According to r2SCAN+U, Ba2NiTeO6 (Fm-3m) has a volume of the conventional unit cell of 535.2 Å³, a number of atoms in the cell of 40 and a volume per atom of 13.38 Å³.
At the r2SCAN level, Ti3AlCN (P-3m1) shows a volume of the conventional unit cell of 147.4 Å³ and a number of atoms in the cell of 12.
At the PBE level, In2PAs (P3m1) shows a volume of the conventional unit cell (4 atoms) of 112.0 Å³.
According to PET-OMAD-S (machine-learned potential), IrPdGe2 (#31) has a volume of the conventional unit cell (8 atoms) of 124.1 Å³ and a volume per atom of 15.51 Å³.
At the r2SCAN level, Nb4VBe2Si (I4/mcm) shows a volume of the conventional unit cell of 463.4 Å³ and a number of formula units Z of 4.
According to PET-OMat-S (machine-learned potential), WCoNiSi3 (#25) has a volume of the conventional unit cell of 83.06 Å³ and a number of formula units Z of 1.
According to PBEsol, Sc3ZnN (R-3c) has a volume of the conventional unit cell (hexagonal axes) of 489.9 Å³, a number of atoms in the cell of 30 and a volume per atom of 16.33 Å³.
According to PBEsol, Li3SbO4 (#139) has a volume of the conventional unit cell (16 atoms) of 146.9 Å³ and a volume per atom of 9.184 Å³.
According to r2SCAN, CuCo4InSe8 (#216) has a volume of the conventional unit cell (56 atoms) of 1066 Å³.
According to PET-MAD-S 1.6 (machine-learned potential), Hg5SSeTe3 (#160) has a volume of the conventional unit cell (hexagonal axes) of 973.6 Å³ and a number of atoms in the cell of 30.
At the SevenNet-l3i5 (machine-learned potential) level, Mn4GaGe3 (#146) shows a volume of the conventional unit cell (hexagonal axes, Z = 3) of 326.4 Å³.
According to PET-OMAD-S (machine-learned potential), TaW (#227) has a volume of the conventional unit cell (Z = 8) of 264.2 Å³.
According to PBEsol, Mg3CdBeSeTe4 (#8) has a volume of the conventional unit cell of 590.1 Å³, a number of formula units Z of 2 and a volume per atom of 29.51 Å³.
According to r2SCAN, Mn3Ge (#63) has a volume of the conventional unit cell (Z = 4) of 239.8 Å³ and a volume per atom of 14.99 Å³.
According to r2SCAN+U, Sr3Co2IrO9 (#164) has a volume of the conventional unit cell (15 atoms) of 177.8 Å³.
According to r2SCAN, CaNiGa3 (#63) has a volume of the conventional unit cell (Z = 4) of 353.2 Å³.